Computed values

Formula, Symmetry, Case, Method, Remark, Result
Mo2Co3Ga, P63/mmc, -, r2SCAN meta-GGA, -, Curie point 1020 K; mean-field transition temperature TMF 1750 K; asymptotic Curie temperature 1750 K; bandwidth of the spin-wave dispersion 673 meV
WMo5, Cmmm, -, r2SCAN meta-GGA, -, unscreened free-carrier plasma energy ħω_p 8.00 eV; minimum unscreened ħω_p over polarizations 7.93 eV; ħω of the lowest plasmon 11.12 eV; solar absorptance at zero transmittance 34 %; fraction of daylight transmitted by a 10-nm-thick film 14 %; hyperbolic window width 0.00 eV
Rb3CrPu2Se6, C2/m, -, r²SCAN+rVV10, -, energy above hull (E_hull) 46 meV per atom; cohesive energy of the solid 4.02 eV atom⁻¹; density 5.98 g/cm3; formation energy per atom including spin-orbit coupling -1.524 eV atom⁻¹
C10H14N4S2, P21/c, -, r²SCAN+rVV10 shifted to the HSE06 gap, -, refractive index n (λ → ∞) 1.80; electronic dielectric constant 3.24; real refractive index (589 nm) 1.85; zero-frequency electronic birefringence Δn(0) 0.234; optical birefringence at 589 nm 0.274; Abbe value 22
MgAl2Se4, C2/m, -, r2SCAN meta-GGA, -, density 4.36 g/cm3; cohesive energy of the solid 3.79 eV atom⁻¹
Mg2SnBi, Cmcm, -, HSE06 hybrid DFT, -, calculated E_gap 0.00 eV
In5Sn4Bi, P4/mmm, -, r2SCAN meta-GGA, -, average Bader charge of In 0.13 e; average Bader charge of Sn -0.12 e; average Bader charge of Bi -0.18 e
BaSrCdAs2, Cmc21, "-3% biaxial strain in the (001) plane, other dimensions held", PET-OMat-S (machine-learned potential), without LO-TO splitting, highest-frequency Γ mode without LO–TO splitting 184 cm⁻¹
CsCr(SO4)2, P-3, -, r²SCAN+U, -, formation energy -1.94 eV atom⁻¹
ScPdCu, Cmcm, "(100) surface, 6.4 Å film", r²SCAN+D3(BJ)-ATM, -, surface formation energy 1.74 J/m^2
Cr2FeB2, Immm, -, r²SCAN+SOC, -, orbital magnetic moment of iron with spins along the b axis 0.021 μ_B; mL(Fe) with spins along the a direction 0.015 μ_B
InAl2Sb3, Cc, "substitutional Pm impurity at the In site (Pm_In), under the most favorable growth conditions for the defect", r²SCAN+rVV10 with HSE06 band edges, -, defect formation energy of the 0 charge state for EF at the valence band edge 2.33 eV; defect formation energy of the -1 charge state for EF at the valence band edge 3.99 eV; defect formation energy of the -2 charge state for EF at the valence band edge 5.75 eV
CdPtGeO5, C2/c, Pt vacancy (V_Pt), r²SCAN with HSE06 band edges, further charges may be stable, number of unpaired electrons (q = -2) 2; number of unpaired electrons (q = -4) 0.00
HfPtCuGa, F-43m, -, r2SCAN meta-GGA, -, number of electrons in occupied 4s states per Ga atom 1.2; occupied Ga 4s band centre relative to EF -7.46 eV; number of electrons in occupied 4p states per Ga atom 2.6; occupied Ga 4p band centre relative to EF -3.73 eV
Cs3AgZnGaSb3, P-62c, -, r2SCAN meta-GGA, -, principal component of the electric field gradient at the gallium nucleus 13.76 10²¹ V/m²; ηQ(Ga) 0.00; zero-field NQR transition frequency of Ga-69 28.45 MHz; ⁶⁹Ga quadrupole coupling constant 56.89 MHz
Mg2Au6Sn, C2/m, -, r2SCAN meta-GGA, -, ε1 at 633 nm -20; imaginary relative permittivity (2nk) at 633 nm 16
Ta2CTe2, R-3m, -, r²SCAN+rVV10, -, shear modulus 30.1 GPa; Young's modulus 77.3 GPa; negative ratio of transverse to axial strain 0.28; density 10.4 g/cm3; bulk modulus of elasticity 46.5 GPa; universal elastic anisotropy (AU) 15
Zr4SiAs, P4/mcc, -, r2SCAN meta-GGA, -, dNN(As–As) 2.70 Å; dNN(Si–Si) 2.70 Å; nearest-neighbour bond length d(Zr–Si) 2.81 Å
Sr2ZnTeS5, Cmc21, -, r2SCAN meta-GGA, -, energy above hull (E_hull) 52 meV per atom; cohesive energy of the solid 3.73 eV atom⁻¹; density 4.08 g/cm3; formation energy per atom including spin-orbit coupling -1.268 eV atom⁻¹
Ga3BN2P2, P-4m2, using the Al3BN2P2 cell parameters, HSEsol, -, calculated minimum direct band gap 1.201 eV
CdZnTiO4, Cmcm, -, r2SCAN meta-GGA, -, formation energy -2.20 eV atom⁻¹
HfNb11, Cmmm, -, r2SCAN meta-GGA, -, average Bader charge of Hf 0.73 e; average Bader charge of Nb -0.07 e
Hf2MoGa, P4/mmm, -, r2SCAN meta-GGA, -, plasma energy 4.57 eV; Fermi velocity vF (rms) 5.71 ×10⁵ m/s; bulk resistivity × electron mean free path 13.8 ×10⁻¹⁶ Ω m²; lowest free-carrier plasma energy 4.18 eV; maximum plasma energy ħω_p 5.27 eV; ρλ product along the best axis 10.7 ×10⁻¹⁶ Ω m²
WN(0001) grown on GaP(111)B, -, -, r²SCAN+rVV10, this method failed a lab check: work of separation, work per unit area to separate the interface into two free surfaces 3.69 J/m^2